NiSbTe (P213); DFT (r2SCAN); unit-cell volume (12 atoms) 255.1 Å³; volume per atom 21.26 Å³
Fe5Cr(PO4)6 (P1); r²SCAN+U; unit-cell volume 407.5 Å³; number of formula units Z 1
Ba2Mg2Sb3 (C2/m); PET-OMat-S (machine-learned potential); unit-cell volume 982.5 Å³; number of atoms in the cell 28
TaV2Pd9 (P-3m1); SevenNet-0 (machine-learned potential); unit-cell volume 182.4 Å³; number of formula units Z 1
CaTaNbCo3 (I4/mmm); PET-OMat-S (machine-learned potential); unit-cell volume (24 atoms) 390.7 Å³; volume per atom 16.28 Å³
dolomite-type BaTi(BO3)2; DFT (r2SCAN); unit-cell volume (hexagonal axes, Z = 3) 361.2 Å³
LiKBr2 (P4/mmm); PBE+D3(BJ); unit-cell volume 310.8 Å³; number of atoms in the cell 12
B7P2N3Sb2 (R3m); PET-MAD-S 1.6 (machine-learned potential); unit-cell volume (hexagonal axes, 42 atoms) 459.9 Å³
YAl2 (Fd-3m); PBE+D3; unit-cell volume 471.1 Å³; number of atoms in the cell 24
Pd6Si2Ge (P-6); AM05; unit-cell volume 126.9 Å³; number of atoms in the cell 9; volume per atom 14.10 Å³
Al5As2Bi3 (R3m); DFT (r2SCAN); unit-cell volume (hexagonal axes) 847.6 Å³; number of formula units Z 3; volume per atom 28.25 Å³
YbAg2 (Imma); DFT (r2SCAN); unit-cell volume (Z = 4) 266.9 Å³; volume per atom 22.24 Å³
CdHSCl (Pmn21); DFT (r2SCAN); unit-cell volume (Z = 2) 157.7 Å³; volume per atom 19.71 Å³
Na3Pd2AuSe4 (Cm); DFT (r2SCAN); unit-cell volume 501.8 Å³; number of atoms in the cell 20
SrLuCuSe3 (Cmcm); DFT (r2SCAN); unit-cell volume 570.5 Å³; number of formula units Z 4
LaCu2Si (Cmcm); PET-OMAD-S (machine-learned potential); unit-cell volume (Z = 4) 283.8 Å³; volume per atom 17.74 Å³
C14H8F16I2N2 (P-1); r²SCAN+rVV10; unit-cell volume 509.0 Å³; number of atoms in the cell 42
CsAgTe (C2/m); r²SCAN+rVV10; unit-cell volume 451.9 Å³; number of atoms in the cell 12
Ti2Co2Ni (Cmcm); DFT (r2SCAN); unit-cell volume (Z = 4) 255.4 Å³; volume per atom 12.77 Å³
SnGe3Se4 (Pm); SevenNet-l3i5 (machine-learned potential); unit-cell volume 203.3 Å³; number of formula units Z 1
EuInAlGe2 (P3m1); DFT (PBEsol); unit-cell volume (Z = 1) 115.2 Å³; volume per atom 23.04 Å³
WMoO4 (Cm); DFT-LDA; unit-cell volume 129.8 Å³; number of atoms in the cell 12
Ga6Al2P5Sb3 (R3m); PET-OMAD-S (machine-learned potential); unit-cell volume (hexagonal axes, 48 atoms) 1112 Å³
NaSr3Ge2Ta2O12 (Pn-3m); DFT (r2SCAN); unit-cell volume (Z = 2) 471.6 Å³